DFT results

formula; symmetry; case; method; remark; formation energy [eV]
Mo-Ru compound Mo8Ru; I4/mmm, #139; neutral vacancy on the molybdenum sublattice (V_Mo) (next to 8 Mo), Ru-rich limit, 27-atom supercell; r2SCAN meta-GGA; -; 2.7
La4Br5Cl; C2/m; neutral Br vacancy (site 2 of 3), 30-atom cell, from the pure elements; HSE06 hybrid DFT; doubtful: it includes the strain energy of another functional's geometry; 3.9
SnGe6S3Te4; Cm; neutral S vacancy (next to 3 Ge), 28-atom cell, from the pure elements; WC; doubtful: it includes the strain energy of another functional's geometry; 1.7
NbMo3S7Se; Cm, #8; neutral vacancy on the sulfur sublattice (V_S) (site 2 of 7), 24-atom cell, μi = μi(pure element); MACE-MPA-0 (machine-learned potential); doubtful: it includes the strain energy of another functional's geometry; 2.5
fresnoite-type Ba2VSi2O8; -; neutral vacancy on the oxygen sublattice (v_O), Wyckoff position 2a at (0, 0, 0.77), O-rich limit; r2SCAN+U; -; 4.4
xieite (FeCr2O4); -; neutral chromium on the iron site (Cr_Fe), 42-atom cell, μi = μi(pure element); r2SCAN meta-GGA; doubtful; -1.0
MgCdZnO3 (magnesium cadmium zinc oxide); P2/m, #10; neutral vacancy on the oxygen sublattice (V_O) (next to 2 Cd and 4 Mg), 24-atom cell, μi = μi(pure element); r2SCAN-L; doubtful: it includes the strain energy of another functional's geometry; 4.3
SrFeCr2O8 (strontium iron chromium oxide); P-3m1, #164; neutral vacancy on the oxygen sublattice (V_O) (1-fold site), 36-atom cell, μi = μi(pure element); DFT (PBEsol); -; 3.4